Simulation summary

r2SCAN+U shifted to the HSE06 gap gives monoclinic FeTi4P6O24 (space group C2, monoclinic) a zero-frequency electronic refractive index of 1.86, an optical dielectric constant of 3.46, an index of refraction n for 589 nm light of 1.92, a birefringence in the long-wavelength limit of 0.006, a birefringence Δn at 589 nm of 0.008 and an Abbe value of 17.

r2SCAN shifted to the HSE06 gap predicts that tetragonal Zr3Ba8Sb4O24 (space group I4/mmm, tetragonal) has a zero-frequency electronic refractive index of 1.97, an optical dielectric constant of 3.88, an index of refraction n for 589 nm light of 2.00, a birefringence in the long-wavelength limit of 0.003, a birefringence Δn at 589 nm of 0.004 and an Abbe value of 43.

r2SCAN shifted to the HSE06 gap predicts that monoclinic InSrF5 (space group C2/c, monoclinic) has a zero-frequency electronic refractive index of 1.41, an optical dielectric constant of 1.98, an index of refraction n for 589 nm light of 1.41, a birefringence in the long-wavelength limit of 0.010, a birefringence Δn at 589 nm of 0.011 and an Abbe value of 87.

r2SCAN+U shifted to the HSE06 gap predicts that monoclinic NiSe2O6 (space group P2_1/c, monoclinic) has a zero-frequency electronic refractive index of 2.40, an optical dielectric constant of 5.77, an index of refraction n for 589 nm light of 2.70, a birefringence in the long-wavelength limit of 0.179, a birefringence Δn at 589 nm of 0.266 and an optical absorption edge at 1 μm⁻¹ (direct transitions only) of 2.58 eV.

r2SCAN+rVV10 shifted to the HSE06 gap gives monoclinic InTeF (space group P2_1/m, monoclinic) a zero-frequency electronic refractive index of 2.60, an optical dielectric constant of 6.75, an index of refraction n for 589 nm light of 3.00, a birefringence in the long-wavelength limit of 0.530, a birefringence Δn at 589 nm of 0.967 and an optical absorption edge at 1 μm⁻¹ (direct transitions only) of 1.88 eV.

r2SCAN+rVV10 shifted to the HSE06 gap predicts that Ca3SnSe4 (space group P4/mmm) has a zero-frequency electronic refractive index of 3.25, an optical dielectric constant of 10.6, an index of refraction n for 589 nm light of 3.43, a birefringence in the long-wavelength limit of 0.891, a birefringence Δn at 589 nm of 0.845 and an optical absorption edge at 1 μm⁻¹ (direct transitions only) of 0.65 eV.

r2SCAN shifted to the HSE06 gap gives cubic NiLi2H6 (space group Fm-3m, cubic) a zero-frequency electronic refractive index of 1.99, an optical dielectric constant of 3.97, an index of refraction n for 589 nm light of 2.05, an Abbe value of 25, an optical absorption edge at 1 μm⁻¹ (direct transitions only) of 5.38 eV and a calculated onset energy in excess of the band gap Eg of 2.11 eV.

r2SCAN+rVV10 shifted to the HSE06 gap predicts that Al2Te5 (space group Cmc21) has a zero-frequency electronic refractive index of 3.39, an optical dielectric constant of 11.5, an index of refraction n for 589 nm light of 3.96, a birefringence in the long-wavelength limit of 0.945, a birefringence Δn at 589 nm of 1.842 and an optical absorption edge at 1 μm⁻¹ (direct transitions only) of 1.77 eV.

r2SCAN+rVV10 shifted to the HSE06 gap gives monoclinic C10H10F6N2O4 (space group P2_1/c, monoclinic) a zero-frequency electronic refractive index of 1.57, an optical dielectric constant of 2.47, an index of refraction n for 589 nm light of 1.59, a birefringence in the long-wavelength limit of 0.108, a birefringence Δn at 589 nm of 0.118 and an Abbe value of 38.

r2SCAN shifted to the HSE06 gap gives monoclinic Cr2Na2SiS6 (space group C2/m, monoclinic) a zero-frequency electronic refractive index of 2.51, an optical dielectric constant of 6.29, an index of refraction n for 589 nm light of 2.71, a birefringence in the long-wavelength limit of 0.318, a birefringence Δn at 589 nm of 0.444 and an Abbe value of 8.2.

r2SCAN shifted to the HSE06 gap predicts that monoclinic CdP2O6 (cadmium metaphosphate) (space group C2/c, monoclinic) has a zero-frequency electronic refractive index of 1.60, an optical dielectric constant of 2.55, an index of refraction n for 589 nm light of 1.61, a birefringence in the long-wavelength limit of 0.021, a birefringence Δn at 589 nm of 0.022 and an Abbe value of 75.

r2SCAN shifted to the HSE06 gap + SOC gives orthorhombic BiSrO2Br (space group Cmcm, orthorhombic) a zero-frequency electronic refractive index of 2.05, an optical dielectric constant of 4.19, an index of refraction n for 589 nm light of 2.11, a birefringence in the long-wavelength limit of 0.133, a birefringence Δn at 589 nm of 0.150 and an Abbe value of 23.

r2SCAN+U shifted to the HSE06 gap gives monoclinic BiNiO3 (bismuth nickel oxide) (space group P2_1/m, monoclinic) a zero-frequency electronic refractive index of 2.89, an optical dielectric constant of 8.36, an index of refraction n for 589 nm light of 2.44, a birefringence in the long-wavelength limit of 0.165, a birefringence Δn at 589 nm of 0.341 and an optical absorption edge at 1 μm⁻¹ (direct transitions only) of 1.51 eV.

r2SCAN+rVV10 shifted to the HSE06 gap predicts that orthorhombic C16H8S3 (space group Pmn2_1, orthorhombic) has a zero-frequency electronic refractive index of 2.11, an optical dielectric constant of 4.46, an index of refraction n for 589 nm light of 2.27, a birefringence in the long-wavelength limit of 0.716, a birefringence Δn at 589 nm of 0.927 and an Abbe value of 7.7.

r2SCAN+rVV10 shifted to the HSE06 gap predicts that monoclinic TlSbH2F8 (space group C2/m, monoclinic) has a zero-frequency electronic refractive index of 1.51, an optical dielectric constant of 2.28, an index of refraction n for 589 nm light of 1.52, a birefringence in the long-wavelength limit of 0.047, a birefringence Δn at 589 nm of 0.050 and an Abbe value of 50.

r2SCAN+U shifted to the HSE06 gap gives orthorhombic CrCaSi2O6 (space group Pbca, orthorhombic) a zero-frequency electronic refractive index of 1.68, an optical dielectric constant of 2.81, an index of refraction n for 589 nm light of 1.69, a birefringence in the long-wavelength limit of 0.014, a birefringence Δn at 589 nm of 0.014 and an Abbe value of 57.